Simulation summary

hexagonal Hf4AuAlN2 (space group P-6m2, #187) | r2SCAN | principal EFG component V_zz at the Al site -4.72 ×10²¹ V/m² | η_Q(Al) 0.00 | magnitude of e²qQ/h at the Al site 16.7 MHz | highest zero-field quadrupole resonance frequency of the Al nuclei 5.02 MHz | principal EFG component V_zz at the N site -0.44 ×10²¹ V/m² | η_Q(N) 0.00
Pd2Cu3Ag (space group P4/mmm) | r2SCAN | principal EFG component V_zz at the Pd site 0.77 ×10²¹ V/m² | η_Q(Pd) 0.00 | magnitude of e²qQ/h at the Pd site 12.3 MHz | highest zero-field quadrupole resonance frequency of the Pd nuclei 3.69 MHz | principal EFG component V_zz at the Ag site -3.34 ×10²¹ V/m² | η_Q(Ag) 0.00
YAlTiO5 (space group Pbam) | r2SCAN | principal EFG component V_zz at the Ti site 5.38 ×10²¹ V/m² | η_Q(Ti) 0.10 | magnitude of e²qQ/h at the Ti site 32.1 MHz | highest zero-field quadrupole resonance frequency of the Ti nuclei 6.88 MHz
hexagonal Na3GdMn3O3(AsO4)3 (space group P63/m, #176) | r²SCAN+U | principal EFG component V_zz at the Na site -1.57 ×10²¹ V/m² | η_Q(Na) 0.79 | magnitude of e²qQ/h at the Na site 3.94 MHz | highest zero-field quadrupole resonance frequency of the Na nuclei 2.16 MHz | principal EFG component V_zz at the Gd site 9.65 ×10²¹ V/m² | η_Q(Gd) 0.00
tetragonal Sc4Co3Au (space group P4/mmm, #123) | r2SCAN | principal EFG component V_zz at the Sc site -0.08 ×10²¹ V/m² | magnitude of e²qQ/h at the Sc site 0.409 MHz | highest zero-field quadrupole resonance frequency of the Sc nuclei 0.087 MHz
orthorhombic ordered GeTe0.8S0.2 (space group Imm2, #44) | r²SCAN+rVV10 | principal EFG component V_zz at the S site 4.36 ×10²¹ V/m² | η_Q(S) 0.90 | magnitude of e²qQ/h at the S site 7.32 MHz | highest zero-field quadrupole resonance frequency of the S nuclei 4.13 MHz
Y2Cu3In (space group Fmmm) | r2SCAN | principal EFG component V_zz at the In site 14.3 ×10²¹ V/m² | η_Q(In) 0.20 | magnitude of e²qQ/h at the In site 266 MHz | highest zero-field quadrupole resonance frequency of the In nuclei 44.2 MHz
orthorhombic Mg2Pt5Sn (space group Pbam, #55) | r2SCAN | principal EFG component V_zz at the Mg site -0.54 ×10²¹ V/m² | η_Q(Mg) 0.99 | magnitude of e²qQ/h at the Mg site 2.60 MHz | highest zero-field quadrupole resonance frequency of the Mg nuclei 0.689 MHz | principal EFG component V_zz at the Sn site 8.28 ×10²¹ V/m² | η_Q(Sn) 0.33
orthorhombic BaAg (space group Pnma, #62) | r2SCAN | principal EFG component V_zz at the Ba site 5.68 ×10²¹ V/m² | η_Q(Ba) 0.84 | magnitude of e²qQ/h at the Ba site 32.4 MHz | highest zero-field quadrupole resonance frequency of the Ba nuclei 18.0 MHz | principal EFG component V_zz at the Ag site 5.62 ×10²¹ V/m² | η_Q(Ag) 0.80
tetragonal La5Ni2Sn (space group I4/mcm, #140) | r2SCAN | principal EFG component V_zz at the Ni site -4.04 ×10²¹ V/m² | η_Q(Ni) 0.15 | magnitude of e²qQ/h at the Ni site 15.8 MHz | highest zero-field quadrupole resonance frequency of the Ni nuclei 7.94 MHz | principal EFG component V_zz at the Sn site -4.21 ×10²¹ V/m² | η_Q(Sn) 0.00
monoclinic FePdSb6 (space group C2/m, #12) | r2SCAN | principal EFG component V_zz at the Fe site -1.21 ×10²¹ V/m² | η_Q(Fe) 0.76
2H-vanadium disulfide (space group P63/mmc, #194) | r²SCAN+rVV10 | principal EFG component V_zz at the V site -5.94 ×10²¹ V/m² | η_Q(V) 0.00 | magnitude of e²qQ/h at the V site 7.47 MHz | highest zero-field quadrupole resonance frequency of the V nuclei 1.60 MHz | principal EFG component V_zz at the S site -5.15 ×10²¹ V/m² | η_Q(S) 0.00